We ran evGW0@PBEsol on La₂ZnPtO₆ (lanthanum zinc platinum oxide) [R3̄] and found that its calculated E_g is 3.48 eV.
We ran DFT-r2SCAN on Ti₂MnCu intermetallic [P4/mmm] and found that its magnitude of the Mn quadrupole coupling constant is 20.4 MHz, its highest pure quadrupole resonance frequency of manganese is 6.11 MHz, its Cu-site V_zz is -2.05 ×10²¹ V/m², its asymmetry parameter η of the Cu EFG tensor is 0.00, its magnitude of the Cu quadrupole coupling constant is 10.9 MHz and its highest pure quadrupole resonance frequency of copper is 5.45 MHz.
We ran DFT-r2SCAN on ZrFeIr intermetallic [Imma] and found that its slope of ln(magnetic moment) vs. ln(volume) is 0.96 and its bulk modulus B is 197 GPa.
We ran DFT-r2SCAN on the (110) surface of SrPd4Si4 [I4/m] and found that its γ_surf is 1.08 J/m^2.
When LaYPd₂ intermetallic [Pm] is calculated with MS-B86bl, the atomic volume is 23.9 Å^3/atom.
We ran DFT-r2SCAN on AgVTeO5 [P21/c] and found that its m_e* (DOS) is 7.8 m₀, its conduction-band effective DOS at 300 K is 5.5e+20 cm^-3, its energy distance from the lowest conduction band to the next is 0.00 eV, its effective mass of holes is 3.3 m₀, its effective hole mass for density of states calculations is 3.8 m₀ and its N_V (300 K) is 1.8e+20 cm^-3.
When 2H-tungsten(IV) telluride [P6₃/mmc] is calculated with r2SCAN+rVV10, the atomic volume is 25.7 Å^3/atom.
We ran DFT-HSE06 on Rb₃KPo₂ [P4̄m2] and found that its calculated smallest valence-to-conduction band separation at the same k-point is 2.23 eV, its calculated E_g (with SOC) is 1.59 eV and its calculated spin-orbit-corrected direct band-gap energy is 1.62 eV.
We ran G0W0@r2SCAN on Sr₃Zn₄Al₂ intermetallic [C2/m] and found that its inelastic lifetime τ of 2 eV electrons in the G0W0 approximation is 4.4 fs, its hot-electron inelastic mean free path at 2 eV calculated with G0W0 is 2.0 nm, its hot-electron inelastic mean free path at 5 eV calculated with G0W0 is 0.75 nm, its τ_h at 2 eV (G₀W₀) is 2.2 fs and its hole IMFP at 2 eV (G0W0) is 1.2 nm.
When YSc3Rh2 [Pmc21] is calculated with DFT-r2SCAN, the mean interband ε″ (800–2500 nm) is 33.
We ran DFT-r2SCAN on ZnAl₂ intermetallic [Pnma] and found that its ħω_p (intraband, unscreened) is 11.08 eV, its minimum unscreened plasma energy over polarizations is 10.79 eV, its lowest plasmon excitation energy is 15.54 eV, its plasmonic figure of merit −ε′/ε″ at 633 nm is 0.74, its solar absorptance α_s (opaque) is 12 % and its visible light transmission (VLT) through a 10 nm film is 7 %.
When Rb2NaHgF6 [Fm-3m] (on the lattice of Rb2NaZnF6) is calculated with DFT-r2SCAN (remark: doubtful: the average over energy may be far from the value at the Fermi level itself, and can even change the other way), the near-Fermi-level density of states (DOS, window half-width ≈ 0.2 eV) is 0.815 states/eV per atom.
When LiCd2InS4 [Cm] is calculated with DFT-r2SCAN, the m_h* (∥ b) is 0.58 m₀, the effective mass of holes at 4° to the c-axis is 1.8 m₀ and the hole effective mass at 4° from the a* axis is 2.8 m₀.
When BaV2As2 [I4/mmm] is calculated with DFT-r2SCAN, the ⟨μ_spin(V)⟩ including induced moments is 1.72 μ_B.
When Al 2p in In₃AlSb₄ (indium aluminum antimonide) [P4̄3m] (reference: aluminium, in space group 225) is calculated with DFT-r2SCAN, the E_B measured from E_VBM is 73.07 eV, the core-electron binding energy shift (ΔCEBE) is 0.37 eV, the core-level binding energy shift due to initial-state effects is 0.06 eV and the final-state contribution to the core-level shift is 0.31 eV.
When Ni₅SnO₄(BO₃)₂ [Pnma] is calculated with r2SCAN+U, the calculated E_g (with SOC) is 3.28 eV.
When SnS [P212121] is calculated with r2SCAN+rVV10, the rms displacement of Sn along the a axis at 298 K is 0.134 angstrom, the RMS atomic displacement (Sn, b axis, 298 K) is 0.133 angstrom, the root-mean-square displacement of tin along the c axis at 298 K is 0.135 angstrom, the rms displacement of S along the a axis at 298 K is 0.126 angstrom, the RMS atomic displacement (S, b axis, 298 K) is 0.132 angstrom and the root-mean-square displacement of sulfur along the c axis at 298 K is 0.125 angstrom.
When PaTa₆Cl₁₈ (protactinium tantalum chloride) [R3̄] is calculated with r2SCAN+rVV10, the ΔE_f is -1.72 eV/atom.
We ran r2SCAN+rVV10 on P63/mmc Ti(0001) on R-3c AlF3(01-12) (remark: this method failed a lab check: work of separation) and found that its work per unit area to separate the interface into two free surfaces is 1.39 J/m^2.
We ran DFT-r2SCAN on BaSiO3 [C2/c] and found that its Ba RMS displacement per axis at 298 K is 0.088 angstrom, its Si RMS displacement per axis at 298 K is 0.078 angstrom and its O RMS displacement per axis at 298 K is 0.100 angstrom.
When KTlZn₂Cl₈ (potassium thallium zinc chloride) [C2/m] is calculated with r2SCAN+rVV10, the m_e* (DOS) is 1.3 m₀, the conduction-band effective DOS at 300 K is 3.8e+19 cm^-3, the energy distance from the lowest conduction band to the next is 3.32 eV, the effective mass of holes is 7.2 m₀, the effective hole mass for density of states calculations is 6.3 m₀ and the N_V (300 K) is 3.9e+20 cm^-3.
When VMnNi6 [P4/mmm] is calculated with DFT-r2SCAN, the orbital-resolved DOS at E_F for V 3d (eV⁻¹ per V atom) is 0.40, the orbital-resolved DOS at E_F for Mn 3d (eV⁻¹ per Mn atom) is 0.17 and the orbital-resolved DOS at E_F for Ni 3d (eV⁻¹ per Ni atom) is 0.66.
When Ta₅MnFe₄ intermetallic [P4/mmm] is calculated with DFT-r2SCAN, the mean interband ε″ (800–2500 nm) is 27.
We ran DFT-r2SCAN on Pb₅SnZnSe₇ (lead tin zinc selenide) [R3m] (uniaxial [0001] strain of +2%, laterally clamped) and found that its average nearest-neighbor distance is 2.894 angstrom, its minimum first-shell coordination distance d_min of Zn is 2.632 angstrom and its longest Zn–X distance (X = first-shell neighbor) is 3.085 angstrom.